r2SCANh predicts that SnHf2O6 [Pbcn, no. 60] has a magnetic moment per atom of 0.00 μB/atom.

DFT (r2SCAN) predicts that HgNi3CsSe2 [R-3m, no. 166] (remark: the magnetic order is undecided) has a magnetic moment per atom of 0.13 μB/atom.

HSE06+D3 predicts that ZrS2Cl2 [P21/c, no. 14] has a magnetic moment per atom of 0.00 μB/atom.

DFT (PBEsol) predicts that Ni2CuSi [Fm-3m, no. 225] (on the lattice of LiNi2Si) has a magnetic moment per atom of 0.00 μB/atom.

DFT (r2SCAN) gives Rb3SiF7 [P4/mbm, no. 127] a magnetic moment per atom of 0.00 μB/atom.

r2SCAN+rVV10 predicts that Pb3V2O8 [R-3m] has a magnetic moment per atom of 0.00 μB/atom.

DFT (r2SCAN) gives MgAgAs-type PbAuY a magnetic moment per atom of 0.00 μB/atom.

hybrid DFT (HSE06) gives CoNa2S2 [Ibam, no. 72] a magnetic moment per atom of 0.00 μB/atom.

DFT (r2SCAN) gives Bi3O4Cl [P4/mmm] a magnetic moment per atom of 0.00 μB/atom.

r2SCAN+rVV10 gives HgAgSbSeS2 [Cmc21, no. 36] a magnetic moment per atom of 0.00 μB/atom.

DFT (r2SCAN) gives SnAc3 [Pm-3m, no. 221] a magnetic moment per atom of 0.00 μB/atom.

r2SCAN+rVV10 predicts that NaI3Br3 [P-1, no. 2] has a magnetic moment per atom of 0.00 μB/atom.

r2SCAN+U gives CrAl3Fe4O12 [R3, no. 146] a magnetic moment per atom of 0.15 μB/atom.

vdW-DF-cx predicts that α-LaS2 [P21/c, no. 14] has a magnetic moment per atom of 0.00 μB/atom.

DFT (r2SCAN) predicts that Au3NaSe2 [P-3m1, no. 164] has a magnetic moment per atom of 0.00 μB/atom.

DFT (r2SCAN) predicts that TaSbO4 [C2/c, no. 15] has a magnetic moment per atom of 0.00 μB/atom.

DFT (r2SCAN) predicts that Ba3AlO4Cl [I4/mcm] has a magnetic moment per atom of 0.00 μB/atom.

r2SCAN+rVV10 gives Ca2AsCl [I41/amd] a magnetic moment per atom of 0.00 μB/atom.

DFT (r2SCAN) predicts that Fe4NaKO7 [P63mc, no. 186] has a magnetic moment per atom of 0.00 μB/atom.

r2SCAN+D4 predicts that HgOHF [P212121, no. 19] has a magnetic moment per atom of 0.00 μB/atom.

DFT (r2SCAN) gives HgTcF6 [P4/m] a magnetic moment per atom of 0.00 μB/atom.

r2SCAN+rVV10 gives Tc3S2Br5 [R3, no. 146] a magnetic moment per atom of 0.00 μB/atom.

DFT (r2SCAN) gives CoReC [P63mc, no. 186] a magnetic moment per atom of 0.61 μB/atom.

DFT (PBE) predicts that SrFe2Si2 [I4/mmm] has a magnetic moment per atom of 0.00 μB/atom.

r2SCAN+rVV10 predicts that VKCl6 [F-43m, no. 216] has a magnetic moment per atom of 0.00 μB/atom.

DFT (PBEsol) predicts that rutile MgF2 [P42/mnm] has a magnetic moment per atom of 0.00 μB/atom.

DFT (r2SCAN) gives Fe2La2Si2C [C2/m, no. 12] a magnetic moment per atom of 0.00 μB/atom.

DFT (r2SCAN) predicts that ThSmN2Br [P3m1, no. 156] (remark: 4f moments left out) has a magnetic moment per atom of 0.00 μB/atom.

DFT (r2SCAN) gives EuRbBr3 [Pnma, no. 62] a magnetic moment per atom of 1.40 μB/atom.

r2SCAN+rVV10 gives MnOHBr [P63mc, no. 186] a magnetic moment per atom of 0.00 μB/atom.

DFT (PBE) gives BaCa3Au4 [P4/mmm] a magnetic moment per atom of 0.00 μB/atom.

r2SCAN+rVV10 predicts that Cr3Mg2Rb2O12 [P213, no. 198] has a magnetic moment per atom of 0.00 μB/atom.